When chalcopyrite AgGaTe2 is calculated with r2SCAN+rVV10, the a-axis thermal pressure coefficient at 300 K is 1.2 MPa/K, the b-axis thermal pressure coefficient at 300 K is 1.2 MPa/K and the compressive thermal stress along c per unit temperature rise in a fixed cell at 300 K is 0.90 MPa/K.
When trigonal LiMnPuO6 in P-31c is calculated with r²SCAN, the energy above the hull (EAH) is 139 meV atom⁻¹, the cohesive energy is 4.94 eV/atom, the density is 6.42 g cm⁻³ and the formation energy per atom including spin-orbit coupling is -2.225 eV/atom.
When orthorhombic TiCuB in Cmcm is calculated with r²SCAN, the modulus of rigidity is 138 GPa and the Young's modulus E is 335 GPa.
When TlNiF3 in Pm-3m (on the lattice of TlPdF3) is calculated with MACE-MPA-0 (machine-learned potential), the incompressibility is 32 GPa.
When monoclinic SrHf12S8 in P2/m is calculated with r²SCAN, the net magnetization is 0.00 μB per atom.
When orthorhombic CaYGaSi in Amm2 is calculated with LDA (remark: doubtful), the Fermi velocity averaged over the Fermi surface is 2.743 10⁵ m/s.
When tetragonal CaYRh2 in P4/mmm is calculated with r²SCAN, the L* is 76, the redness (a*) is 0.00, the color parameter b* is 13 and the C*_ab is 13.
We ran PET-OMat-S (machine-learned potential) on rhombohedral MgSe2 in R-3m (+2.4% biaxial strain in the (0001) plane) and found that its lowest zone-centre optic mode frequency (negative when imaginary) is 79.20 cm-1.
We ran r2SCAN+rVV10 on monoclinic PdSnTe4 in P2/m and found that its stiffness matrix element C46 is 11.1 GPa.
We ran r²SCAN on monoclinic Sc5Ni2 in C2/c (remark: metallic, and in good metals electrons carry most of the heat) and found that its ratio of bulk to shear moduli (K/G) is 3.14, its longitudinal speed of sound is 5.14 km/s, its transverse wave speed c_T is 2.43 km/s, its Debye-averaged speed of sound is 2.74 km/s, its θ_D is 300 K and its κ_ph,min is 0.75 W/m-K.
When glassy B61C31N8 (1.539 g/cc) is calculated with r2SCAN+rVV10 (remark: a learned potential made the glass; this method failed its lab check; its conductivities tend to be low), the AF thermal conductivity at 300 K is 1.13 W/m-K and the thermal diffusivity coefficient at 300 K is 0.696 mm²/s.
We ran TASK on spinel ZnSc2Se4 and found that its calculated E_g,dir^TASK − E_g,fund^TASK is 0.00 eV.
When orthorhombic Sr2Al3Ge4 in Cmce is calculated with r²SCAN, the Al 3p PDOS per atom integrated over occupied states is 2.0, the occupied Al 3p band centre relative to E_F is -4.16 eV, the Ge 4s PDOS per atom integrated over occupied states is 1.5, the occupied Ge 4s band centre relative to E_F is -8.07 eV, the Ge 4p PDOS per atom integrated over occupied states is 3.1 and the occupied Ge 4p band centre relative to E_F is -2.53 eV.
When the TiO2(001) (brookite structure)/Pb(001) interface is calculated with r2SCAN+rVV10 with HSE06 band edges, the Schottky barrier height for electrons is 0.49 eV.
We ran r2SCAN+rVV10 on Ni2Si(100) deposited on Cu2CdSiSe4(010) and found that its minimum atom–atom distance between film and substrate is 2.25 Å and its interface dipole is -0.12 eV.
When glassy Si21Sb13Te66 is calculated with r2SCAN+rVV10 (remark: a learned potential made the glass; this method failed its lab check; its conductivities tend to be low), the AF thermal conductivity at 600 K is 0.122 W/m-K.
We ran rVV10 on monoclinic C6F4I2 in P2_1/c (+1% biaxial strain in the (001) plane) and found that its calculated VBM–CBM gap is 2.55 eV.
We ran r2SCAN+rVV10 on Na2Al2Sb3 in P21/c and found that its CBM effective mass is 0.37 m_e.
When orthorhombic ScRhIrGa in Pmmm is calculated with r²SCAN, the intraband plasma frequency is 3.14 eV, the rms band velocity at the Fermi level is 6.82 ×10⁵ m/s, the ρλ is 35.3 ×10⁻¹⁶ Ω m², the minimum plasma frequency is 2.74 eV, the Drude plasma energy (maximum over directions) is 3.81 eV and the resistivity–mean free path product along the best axis is 24.3 ×10⁻¹⁶ Ω m².
When orthorhombic Sb3Te in Cmcm is calculated with r2SCAN+rVV10, the intraband plasma frequency is 7.01 eV, the rms band velocity at the Fermi level is 11.1 ×10⁵ m/s, the ρλ is 12.3 ×10⁻¹⁶ Ω m², the minimum plasma frequency is 5.93 eV, the Drude plasma energy (maximum over directions) is 8.73 eV and the resistivity–mean free path product along the best axis is 9.13 ×10⁻¹⁶ Ω m².
We ran evGW0@r2SCAN on monoclinic LiH2N in C2/c and found that its calculated VBM–CBM gap is 5.47 eV.
When a Se_Te center (site 4 of 5) in rhombohedral Sc2Ge2Te5 in R3m (1 in 20) is calculated with LDA, the mean density of states in a window of roughly ±0.4 eV centred on E_F is 0.222 states/eV per atom.
When cubic V3RuN in Pm-3m is calculated with GGA-PBEsol, the lowest zone-centre optic mode frequency (negative when imaginary) is 117.6 cm-1.
When a Li_Mg center in tetragonal MgIn2SnAs4 in I-42m is calculated with DD-RSH-CAM, the acceptor level (0/-1) above E_v is 0.03 eV and the acceptor level (0/-1) below E_c is 1.01 eV.